Calculated properties

formula & space group & case & theory & remark & result \\
\hline
Cd$_2$Zn$_2$Te$_3$Se & C2, #5 & - & r2SCAN and r2SCAN+rVV10 & signs depend on the cell's orientation & optical-phonon contribution to the Pockels tensor element r$_{32}$ -0.34 pm/V; optical-phonon contribution to the Pockels tensor element r$_{43}$ -0.26 pm/V; optical-phonon contribution to the Pockels tensor element r$_{61}$ 0.49 pm/V; optical-phonon contribution to the Pockels tensor element r$_{12}$ 0.29 pm/V; optical-phonon contribution to the Pockels tensor element r$_{41}$ -0.34 pm/V; optical-phonon contribution to the Pockels tensor element r$_{52}$ -0.23 pm/V \\
Sr2AgGaN & P21/m & - & DFT (r2SCAN) & - & calculated E$_g$ 0.00 eV \\
B$_5$PAs$_2$Sb$_2$ & Imm2, #44 & - & optPBE-vdW & - & volume per atom 15.4 Å³ per atom \\
BaSiF6 & R-3m & As on Si's site & r2SCAN with HSE06 band edges & further charges may be stable & number of unpaired electrons per defect of charge +1 0.00; number of unpaired electrons per defect of charge 0 1; number of unpaired electrons per defect of charge -1 0.00; number of unpaired electrons per defect of charge -3 0.00 \\
filled skutterudite GdFe$_4$P$_{12}$ & - & - & DFT (r2SCAN) & - & saturation magnetisation μ_0M_s 0.31 T; spin polarization of the density of states at the Fermi level 72 % \\
La3BiO7 & Cmcm & electrons & r2SCAN+SOC & - & Seebeck coefficient (1e+18 cm⁻³ doping, 600 K) -551 uV/K; Seebeck coefficient (1e+19 cm⁻³ doping, 600 K) -354 uV/K; Seebeck coefficient (1e+20 cm⁻³ doping, 600 K) -171 uV/K; Seebeck coefficient (1e+21 cm⁻³ doping, 600 K) -50 uV/K \\
beta-Lu$_2$Si$_2$O$_7$ & - & at 600 K & DFT (r2SCAN) & - & lattice component of thermal conductivity (κ$_l$) 4.4 W/mK; κ$_L$ (isotopically pure) 4.4 W/mK; phonon thermal conductivity for a grain size of 100 nm 3.1 W/mK; phonon thermal diffusivity 1.5 mm²/s; isochoric heat capacity Cv 2.92 MJ/(m³ K); heat-capacity-weighted phonon–phonon linewidth in per cent of frequency 3.8 \\
NaGaTeS & I2$_1$2$_1$2$_1$, #24 & - & r2SCAN+rVV10 & - & convex hull distance ΔE$_{hull}$ 28 meV per atom; atomisation energy per atom 3.33 eV per atom; mass per unit volume 3.93 g/cm3; ΔH$_f$ (incl. SOC) -0.885 eV per atom \\
Cd3AsI3 & Pm & - & r2SCAN+rVV10 & - & heat of formation -0.50 eV per atom \\
Au(001) on Mg-ended KMgF3(001) (cubic perovskite structure) & - & - & r2SCAN+rVV10 & - & interlayer distance at the interface 2.76 Å \\
Zn$_3$SeS$_2$ & Cc, #9 & Al dopant on a Zn site, site 4a at 0 0.08 0, in the growth that favours it most & r2SCAN with HSE06 band edges & - & defect formation energy ΔH$_D$,q (q = +1, E$_F$ = E$_V$) -1.70 eV; defect formation energy ΔH$_D$,q (q = 0, E$_F$ = E$_V$) 1.25 eV; defect formation energy ΔH$_D$,q (q = -1, E$_F$ = E$_V$) 4.80 eV \\
MgSnSb$_2$(101) surface & I$\bar{4}$2d, #122 & terminated by a half-occupied layer of Sb, with Mg, Sb and Sn beneath, from the bulk band edges & hybrid DFT (HSE06) & - & surface ionization energy 4.63 eV \\
cubic SrTiO$_3$(110) covered by tetragonal MnIr(110), fit 2 & - & - & r2SCAN+rVV10 & - & shortest interfacial contact distance 2.01 Å; interfacial dipole 0.795 eV \\
Y$_4$NCl$_6$ & Pbam, #55 & - & hybrid DFT (HSE06) & - & calculated E$_g$ 0.00 eV \\
Ba$_4$InN & Cmcm, #63 & - & r2SCAN+rVV10 & - & local magnetic moment on In -0.22 μ_B \\
Ti6Ge2C & P-3m1 & (01-14) surface & DFT (r2SCAN) & - & workfunction 3.91 eV \\
Na$_2$Sr$_3$NpS$_6$ & C2/m, #12 & - & r2SCAN+rVV10 & - & calculated E$_g$ (direct) 1.55 eV; calculated electronic band gap E$_g$ with SOC included 1.44 eV \\
Sr$_3$WCr$_2$MnCu$_2$ & P$\bar{3}$m1, #164 & - & DFT (r2SCAN) & - & heat of formation 0.02 eV per atom \\
CsInCl2 & C2/c & on the lattice of CsInBr2 & DFT-PBEsol & - & calculated E$_g$ 2.73 eV \\
Zr3CO4 & C2/m & - & r2SCAN+rVV10 & - & calculated E$_g$ 0.00 eV \\
Mg3HgSe4 & Pmn21 & at 300 K & r2SCAN+rVV10 & - & third- to second-order force ratio F$_3$/F$_2$ in percent at classical thermal displacements 25; 4ph percentage of the scattering rate of heat-carrying modes 22; Wigner coherence term as a percentage of total κ$_L$ 6 \\
BaYTe2 & R3m & - & r2SCAN+rVV10 & - & ħω_p (intraband, unscreened) 3.03 eV; smallest principal Drude plasma energy ħω_p 2.20 eV; lowest bulk plasmon energy 11.39 eV; onset of interband transitions 0.39 eV; absorptance averaged over the solar spectrum in the opaque limit 69 %; VLT (10 nm film) 83 % \\
Nb$_3$Fe$_3$Ni$_3$InGa$_2$ & Imm2, #44 & - & MS-B86bl & - & magnetic moment per atom 0.50 μB/atom \\
Mg2CdSe3 & Cc & Li on Cd's site & r2SCAN+rVV10 with HSE06 band edges & further charges may be stable & full width at half maximum of the emission band at room temperature for electron capture at charge 0 0.47 eV \\
Sr$_2$Sc$_2$(B$_2$O$_5$)(BO$_3$)$_2$(010) surface & P$\bar{1}$, #2 & O-terminated, with SrO beneath & DFT (r2SCAN) & - & outward relaxation of surface O atoms relative to the slab center -0.26 Å \\
zinc-blende GaAs & F-43m & O on As's site next to Se on As's site & DFT (r2SCAN) & the host may rearrange around O_As–Se_As(0); the host may rearrange around O_As(-1) & binding energy of the complex for O$_{As}^{-}$ + Se$_{As}^{+}$ → (O$_{As}$–Se$_{As}$)$^{0}$ (positive if bound) 0.84 eV \\
BaAgZnF$_6$ & C2, #5 & - & DFT (r2SCAN) & - & convex hull distance ΔE$_{hull}$ 60 meV per atom; atomisation energy per atom 3.95 eV per atom; mass per unit volume 4.66 g/cm3 \\
KLaP$_4$O$_{12}$ & P2$_1$, #4 & at 300 K & DFT (r2SCAN) & - & third- to second-order force ratio F$_3$/F$_2$ in percent at classical thermal displacements 13 \\
TbCu4Ag & F-43m & - & DFT (r2SCAN) & - & heat of formation -0.24 eV per atom \\
MgHfN$_2$ & R$\bar{3}$m, #166 & - & DFT-PBEsol & - & lattice parameter a 3.166 Å; length of lattice vector c 15.27 Å; mass per unit volume 8.677 g/cm3; average nearest-neighbor distance 2.208 Å; smallest interatomic separation 2.188 Å \\
Co2Ta9S6 & P-62m & dilute N solute on S's site & DFT (r2SCAN) & - & dissolution energy at saturation 1.17 eV; volume change of the host lattice -8.9 Å³ per solute atom \\
rhombohedral InSe(0001) covered by orthorhombic Ag$_3$Sn(100) & - & - & r2SCAN+rVV10 & this method failed a lab check: work of separation & work of separation 0.39 J/m2 \\